HSE06+D3 predicts that VAgK2S4 (#70) has a unit cell volume (64 atoms) of 1543 Å³ and a volume per atom of 24.11 Å³.

DFT (PBEsol) predicts that Bi2Sr2O7 (#74) has a unit cell volume (44 atoms) of 663.2 Å³ and a volume per atom of 15.07 Å³.

HSE06 hybrid DFT gives Ag2V (#63) (remark: not the ground state; doubtful: the cell isn't fully relaxed) a unit cell volume of 211.9 Å³ and a number of atoms in the cell of 12.

DFT (PBEsol) predicts that Pd7Co (#139) has a unit cell volume (16 atoms) of 226.5 Å³.

r2SCAN meta-GGA gives Tm3Os (Pnma) a unit cell volume of 399.7 Å³, a number of formula units Z of 4 and a volume per atom of 24.98 Å³.

r2SCAN meta-GGA predicts that NbSi7C3Ge5 (#160) has a unit cell volume (hexagonal axes) of 830.2 Å³ and a number of formula units Z of 3.

DFT (PBEsol) predicts that RhAsTe (#198) has a unit cell volume of 232.6 Å³ and a number of formula units Z of 4.

r²SCAN+rVV10 predicts that Tl6Hg2SeS2 (#12) has a unit cell volume (Z = 2) of 676.9 Å³.

r2SCAN meta-GGA gives IrEuBa2O6 (#12) a unit cell volume of 301.0 Å³ and a number of formula units Z of 2.

r2SCAN meta-GGA gives PdSc2Ge (#11) a unit cell volume of 153.1 Å³ and a number of formula units Z of 2.

MS0 gives Au2YMg2 (#139) a unit cell volume of 211.4 Å³ and a number of formula units Z of 2.

DFT (PBE) predicts that CoBO3 (#167) has a unit cell volume (hexagonal axes, Z = 6) of 240.9 Å³.

DFT (PBEsol) predicts that MnFeP2 (Cm) has a unit cell volume of 350.9 Å³, a number of formula units Z of 8 and a volume per atom of 10.97 Å³.

r2SCAN meta-GGA predicts that ZnSc3N (#63) has a unit cell volume of 340.1 Å³, a number of formula units Z of 4 and a volume per atom of 17.01 Å³.

PBE+D3(BJ) predicts that Mo2SeTe3 (#156) has a unit cell volume of 137.7 Å³ and a number of formula units Z of 1.

r2SCAN meta-GGA gives TiMgLi2O4 (#33) a unit cell volume (Z = 4) of 356.2 Å³.

r²SCAN+rVV10 gives Zn2SnSeS2 (#12) a unit cell volume of 519.7 Å³ and a number of formula units Z of 4.

r2SCAN meta-GGA gives CoCu2GeSe4 (#31) a unit cell volume (Z = 2) of 342.1 Å³.

r2SCAN meta-GGA predicts that Sn2Ni (#64) has a unit cell volume (Z = 8) of 467.3 Å³.

rev-vdW-DF2 predicts that CaAsN (#11) has a unit cell volume (6 atoms) of 111.8 Å³.

PET-OMAD-S (machine-learned potential) gives Hf2Ge2SeS (#99) a unit cell volume (6 atoms) of 105.8 Å³.

r2SCAN meta-GGA predicts that Ti2GeWN6 (#166) has a unit cell volume (hexagonal axes, 30 atoms) of 344.1 Å³.

DFT-LDA gives W3Nb (#123) a unit cell volume of 62.77 Å³ and a number of atoms in the cell of 4.

r²SCAN+rVV10 gives BiY3Tl4S8 (#166) a unit cell volume (hexagonal axes) of 1250 Å³, a number of atoms in the cell of 48 and a volume per atom of 26.04 Å³.

r²SCAN+D3(BJ)+SOC gives MoTiN2 (#38) a unit cell volume (Z = 4) of 154.8 Å³.

BEEF-vdW predicts that delafossite CuGaO2 (R-3m) has a unit cell volume (hexagonal axes) of 139.2 Å³ and a number of atoms in the cell of 12.

MACE-MPA-0 (machine-learned potential) predicts that alpha-cristobalite GeO2 (#92) has a unit cell volume (Z = 4) of 193.2 Å³.

MACE-MPA-0 (machine-learned potential) gives RuAl2 (Fddd) a unit cell volume of 331.9 Å³ and a number of formula units Z of 8.

DFT (PBE) gives HfCrC2 (#166) (remark: doubtful) a unit cell volume (hexagonal axes, 12 atoms) of 124.4 Å³ and a volume per atom of 10.36 Å³.

r2SCAN meta-GGA gives Co2Zr3Si7 (#10) a unit cell volume (12 atoms) of 177.7 Å³.

rev-vdW-DF2 gives MoLiOBr2F3 (#2) a unit cell volume (16 atoms) of 303.7 Å³.

DFT (PBE) gives C14 ScFe2 (P63/mmc) a unit cell volume (Z = 4) of 167.8 Å³.